formula; symmetry; system; experiment; method; remark; result
ReGaSi; P4/nmm, No. 129; -; -; DFT (r2SCAN); -; "mass density 11.56 g/cm3; energy relative to competing phases -43 meV per atom; cohesive energy per atom 5.34 eV per atom"
Rb3NbPo4; I-43m, No. 217; -; -; r²SCAN+rVV10; -; "energy above the convex hull 31 meV per atom; cohesive energy per atom 3.10 eV per atom; mass density 5.63 g/cm3; spin-orbit-corrected formation energy per atom -0.640 eV per atom"
LiSi2N3; Cmc21; -; -; r²SCAN+rVV10; -; "mass density 3.02 g/cm3; energy relative to competing phases -110 meV per atom; cohesive energy per atom 5.65 eV per atom"
La3Mg3IrPd2; P-62m, No. 189; -; -; DFT (r2SCAN); -; "interband ε2 at 3 eV 12; interband ε2 at 5 eV 6.7"
CaYIr2Ge4; Immm; -; -; DFT (r2SCAN); -; ΔHf -0.74 eV per atom
Pb2RhF7; P2_1/c, No. 14; -; -; hybrid DFT (HSE06); -; calculated Eg 3.91 eV
ordered AgGa0.5Al0.5O2; P-3m1, No. 164; Al vacancy defect (VAl); -; r²SCAN with HSE06 band edges; -; "(2-/3-) CTL above the VBM 1.44 eV; (2-/3-) CTL below the CBM 0.99 eV"
C8H4N2; P2_1/c, No. 14; external pressure of 1.5 GPa; -; GW (G0W0 from r²SCAN); -; calculated Eg 5.43 eV
MgLa contact to 6H-SiC(0001); -; -; -; r²SCAN with HSE06 band edges; this method failed its lab check; "n-SBH 1.17 eV; p-SBH 1.74 eV"
Sr3LaNb3O12; R3, No. 146; -; -; DFT (r2SCAN); -; "oxygen 2p occupation number per atom 5.0; occupied O 2p band centre relative to the VBM -1.74 eV"
Co2Cr3O12; Pbcn, No. 60; -; -; r²SCAN+U shifted to the HSE06 gap; -; "n∞ 2.32; optical dielectric constant 5.38; optical constant n at 589 nm 2.61; long-wavelength Δn 0.174; Δn(589 nm) 0.333; lowest photon energy with direct absorption coefficient α_dir ≥ 1 μm⁻¹ 2.45 eV"
junction between ZnSe1−xTex (x = 0.9375) and InxGa1−xAs (x = 0.75), strained to In0.75Ga0.25As (110); -; -; -; HSE06 with spin–orbit coupling; this method failed a lab check: barrier for electrons; Ec(In0.75Ga0.25As) - Ec(ZnSe0.0625Te0.9375) -1.464 eV
TiRu(110)/SrBiO3(10-1) stack; -; -; -; r²SCAN+rVV10; -; "shortest distance across the interface 1.95 Å; interfacial dipole 1.16 eV"
CaLaAgTe3; P2_1/m, No. 11; Ca vacancy defect (VCa); -; r²SCAN+rVV10 with HSE06 band edges; -; "(1-/2-) CTL above the VBM 0.35 eV; (1-/2-) CTL below the CBM 0.90 eV"
Rb4PbP2Se8; Ibam, No. 72; -; Rb4PbP2Se8 (orthorhombic): band gap = 2.22 eV; hybrid DFT (HSE06); -; "calculated smallest direct gap 2.70 eV; calculated band gap with SOC 2.31 eV; calculated SOC-corrected minimum direct gap 2.36 eV"
ZnBeGe2N4; I-4, No. 82; holes; -; r²SCAN with spin–orbit coupling; -; maximum power factor per unit relaxation time (PF/τ) for Seebeck magnitudes ≥ 100 μV/K at 300 K 19 ×10¹⁰ W/(m K² s)